{"compound": "LiAsSe2", "space_group": "P21/c", "method": "r²SCAN", "mass density [g/cm³]": 3.61, "energy above the convex hull of competing phases [meV atom⁻¹]": 54, "E_coh per atom [eV atom⁻¹]": 2.96}
{"compound": "PrB4C2", "space_group": "I4/mmm, tetragonal", "method": "r²SCAN", "mass density [g/cm³]": 5.62, "density of states at the Fermi energy [per eV per atom]": 0.114}
{"compound": "K2PdAs", "space_group": "Cmcm", "method": "PBEsol", "max. atomic moment [Bohr magnetons]": 0.11, "saturation magnetisation μ_0M_s [T]": 0.04, "magnitude of the spin polarization at the Fermi level [%]": 18}
{"compound": "Na5Mn4O10", "space_group": "P1", "method": "r2SCAN+U", "mass density [g/cm³]": 4.12}
{"compound": "SiSn", "space_group": "R-3m, rhombohedral", "method": "PBEsol", "density of states within about 0.2 eV of the Fermi energy [states/eV per atom]": 0.252, "mean carrier speed at the Fermi energy [10⁵ m/s]": 4.487, "shear modulus (VRH average) [GPa]": 20.48, "Hill Young's modulus E_H [GPa]": 54.47, "elastic stiffness constant C11 [GPa]": 70.56, "elastic stiffness constant C12 [GPa]": 37.85}
{"compound": "theta-TaN", "space_group": "P-6m2, hexagonal", "method": "r²SCAN", "shear elastic modulus [GPa]": 258, "modulus of elasticity [GPa]": 625, "experimental value": "TaN (hexagonal): Young's modulus = 590 GPa"}
{"compound": "Sn4Sb3As", "space_group": "Pm-3m", "method": "PBE", "remark": "doubtful: the cell and its end members may not have kept one structure", "excess enthalpy over a mechanical mixture of Fm-3m SnAs and Fm-3m SnSb [meV atom⁻¹]": 26.01}
{"compound": "Zr3Cu4Ge4", "space_group": "Immm, orthorhombic", "system": "(011) slab", "method": "r²SCAN", "vacuum work function [eV]": 3.79}